Computed values

MnRuBr5 (space group C2) was studied in r²SCAN+U+rVV10, where its cell volume equals 784.6 Å³ and its number of atoms in the cell equals 28.
orthorhombic Li$_3$Si (space group Immm) was studied in DFT (LDA), where its unit cell volume (Z = 2) equals 109.6 Å³.
antiperovskite AgMn₃N was studied in DFT (r2SCAN), where its volume of the unit cell equals 65.15 Å³ and its number of formula units Z equals 1.
Within SOGGA, tetragonal Ni$_2$PtCo (space group P4/mmm) is found to have a unit cell volume of 46.34 Å³, a number of atoms in the cell of 4 and a volume per atom of 11.58 Å³.
Within DFT (r2SCAN), tetragonal FeRhAl$_2$ (space group P4/mmm) is found to have a unit cell volume of 51.60 Å³ and a number of atoms in the cell of 4.
Within DFT-PBE, tetragonal NaMnAs (space group P4/nmm) is found to have a unit cell volume of 119.9 Å³, a number of formula units Z of 2 and a volume per atom of 19.98 Å³.
cubic ordered K$_{0.875}$Na$_{0.125}$Si (space group Pa$\bar{3}$) was studied in DFT (r2SCAN), where its unit cell volume equals 2022 Å³ and its number of atoms in the cell equals 64.
Ni2MnO4 (space group Cmmm) was studied in r²SCAN+U, where its unit cell volume equals 142.5 Å³, its number of formula units Z equals 2 and its volume per atom equals 10.18 Å³.
orthorhombic RhPtO$_4$ (space group Cmmm) was studied in DFT-PBEsol, where its conventional cell volume equals 126.5 Å³, its number of atoms in the cell equals 12 and its volume per atom equals 10.54 Å³.
tetragonal BeHgGeS$_4$ (space group I$\bar{4}$) was studied in DFT (r2SCAN), where its volume of the conventional unit cell equals 294.6 Å³ and its number of atoms in the cell equals 14.
Within r²SCAN+rVV10, Ni2Te (space group Cmcm) is found to have a volume of the unit cell (Z = 4) of 207.1 Å³ and a volume per atom of 17.26 Å³.
Within DFT-PBEsol, monoclinic TaNbC (space group Cm) is found to have a volume of the conventional unit cell of 246.0 Å³ and a number of formula units Z of 6.
Within DFT-PBEsol, BaHfO2S (space group P4/mmm) is found to have a unit cell volume of 89.34 Å³, a number of formula units Z of 1 and a volume per atom of 17.87 Å³.
Tl8C4Te2SeS (space group R3m) was studied in DFT (r2SCAN), where its volume of the conventional unit cell (hexagonal axes) equals 1234 Å³ and its number of formula units Z equals 3.
Within r²SCAN+rVV10, orthorhombic BiIn$_2$O$_3$F$_3$ (space group P2$_1$2$_1$2) is found to have a unit-cell volume of 474.8 Å³, a number of atoms in the cell of 36 and a volume per atom of 13.19 Å³.
tetragonal RuPtAl$_2$ (space group P4/mmm) was studied in AM05+SOC, where its unit cell volume (Z = 1) equals 53.88 Å³ and its volume per atom equals 13.47 Å³.